DFT results

We ran r2SCAN+rVV10 on KCuPdS$_{5}$ (space group P2$_{1}$/m) and found that its unit-cell volume is 331.7 Å³, its number of atoms in the cell is 16 and its volume per atom is 20.73 Å³. We ran r2SCAN meta-GGA on Zr8Mo (space group I4/mmm) and found that its unit-cell volume is 399.0 Å³ and its number of formula units Z is 2. When AgGaP2Se5S (space group P1) is calculated with BEEF-vdW, the volume of the unit cell (10 atoms) is 258.4 Å³. When FrYTe$_{2}$ (space group P6$_{3}$/mmc) is calculated with r2SCAN+SOC, the unit-cell volume (8 atoms) is 324.6 Å³ and the volume per atom is 40.57 Å³. When In$_{2}$GaAlO$_{6}$ (space group P$\bar{6}$m2) is calculated with SevenNet-l3i5 (machine-learned potential), the unit-cell volume (10 atoms) is 116.3 Å³. When WAl5 (space group P6322) is calculated with r2SCAN meta-GGA, the volume of the conventional unit cell (12 atoms) is 181.3 Å³ and the volume per atom is 15.11 Å³. When Nb$_{2}$Cr$_{2}$CN (space group P4mm) is calculated with r2SCAN meta-GGA, the volume of the conventional unit cell is 67.86 Å³ and the number of atoms in the cell is 6. When NbAl$_{3}$B$_{8}$ (space group P6/mmm) is calculated with r2SCAN meta-GGA, the unit-cell volume is 103.7 Å³ and the number of atoms in the cell is 12. When Pb$_{2}$ZrTiO$_{6}$ (lead zirconate titanate 50/50) (space group Fm$\bar{3}$m) is calculated with r2SCAN meta-GGA, the unit cell volume is 528.8 Å³, the number of atoms in the cell is 40 and the volume per atom is 13.22 Å³. When K3Na(SO3)2 (space group P-3m1) is calculated with r2SCAN meta-GGA, the cell volume V is 194.4 Å³ and the number of formula units Z is 1. We ran DFT (PBEsol) on Ir4Ni (space group R-3m) and found that its unit cell volume (hexagonal axes, Z = 3) is 201.5 Å³ and its volume per atom is 13.43 Å³. We ran rVV10 on VBr2Cl (space group Ama2) and found that its volume of the unit cell is 422.0 Å³, its number of atoms in the cell is 16 and its volume per atom is 26.37 Å³. When Cs$_{5}$Sr$_{2}$F$_{9}$ (space group C2/m) is calculated with r2SCAN meta-GGA, the volume of the unit cell (Z = 2) is 781.4 Å³. When LaCoBe$_{2}$ (space group R$\bar{3}$m) is calculated with r2SCAN+rVV10, the volume of the conventional unit cell (hexagonal axes, 12 atoms) is 188.6 Å³. When CaPtH6 (space group R-3m, rhombohedral) is calculated with r2SCAN meta-GGA, the cell volume (hexagonal axes, 24 atoms) is 223.2 Å³ and the volume per atom is 9.300 Å³. We ran DFT (PBE) on Si$_{3}$Ge$_{2}$Sn (space group Cm) and found that its unit-cell volume is 572.0 Å³, its number of atoms in the cell is 24 and its volume per atom is 23.83 Å³. We ran AM05 on NiCoO2 (space group R-3m) and found that its unit-cell volume (hexagonal axes) is 111.6 Å³, its number of formula units Z is 3 and its volume per atom is 9.300 Å³. We ran DFT (PBEsol) on V4AlC3 MAX phase (space group P63/mmc) and found that its volume of the conventional unit cell is 163.5 Å³ and its number of atoms in the cell is 16. We ran r2SCAN0 on Fr$_{2}$KYCl$_{6}$ (space group P$\bar{3}$m1) and found that its conventional cell volume is 390.4 Å³ and its number of formula units Z is 1. We ran DFT (PBEsol) on CrFe$_{3}$Te$_{4}$ (space group P$\bar{4}$3m) and found that its volume of the conventional unit cell is 180.3 Å³, its number of formula units Z is 1 and its volume per atom is 22.54 Å³. When HfVW (space group Imma) is calculated with DFT (PBE), the cell volume (12 atoms) is 207.7 Å³. We ran HSE06 hybrid DFT on Li$_{3}$LaTi$_{2}$Ta$_{2}$O$_{12}$ (space group Pn$\bar{3}$) and found that its conventional cell volume is 429.6 Å³, its number of atoms in the cell is 40 and its volume per atom is 10.74 Å³. When YTiSi (space group P4/nmm) is calculated with r2SCAN meta-GGA, the unit cell volume (6 atoms) is 123.6 Å³ and the volume per atom is 20.60 Å³. We ran r2SCAN meta-GGA on LiAc2OsO6 (space group P21/c) and found that its unit-cell volume (20 atoms) is 257.4 Å³. We ran r2SCAN+rVV10 on La$_{3}$Th (space group P2$_{1}$/m) and found that its volume of the unit cell is 277.7 Å³ and its number of formula units Z is 2. When PbSnP2 (space group R3m) is calculated with DFT-LDA, the unit-cell volume (hexagonal axes, 12 atoms) is 358.0 Å³. We ran DFT (PBEsol) on Fe$_{2}$Pd$_{8}$Ni (space group C2/m) and found that its unit cell volume is 303.6 Å³ and its number of formula units Z is 2. When TaSn3S3Se5 (space group Pm) is calculated with rev-vdW-DF2, the unit cell volume (12 atoms) is 299.7 Å³. When RbHf$_{4}$N$_{5}$ (space group R$\bar{3}$m) is calculated with r2SCAN+rVV10, the unit cell volume (hexagonal axes, 30 atoms) is 394.5 Å³ and the volume per atom is 13.15 Å³. We ran r2SCAN meta-GGA on LaOI (lanthanum oxide iodide) (space group P4/nmm) and found that its unit cell volume is 165.7 Å³ and its number of atoms in the cell is 6. We ran r2SCAN+rVV10 on tetradymite-type Bi2Te2Se (space group R-3m) and found that its cell volume V (hexagonal axes, 15 atoms) is 495.9 Å³. We ran MACE-MPA-0 (machine-learned potential) on Zn4ScAlO7 (space group P63/mmc) and found that its cell volume V is 305.4 Å³ and its number of atoms in the cell is 26.